Calculated properties

Calculations on an In interstitial (In_i) in tetragonal In2AlAs3 (I-4m2, No. 119) with r2SCAN+rVV10 with HSE06 band edges yield a no. of unpaired e⁻ (charge +3) of 0.00, a no. of unpaired e⁻ (charge +2) of 1 and a no. of unpaired e⁻ (charge +1) of 0.00.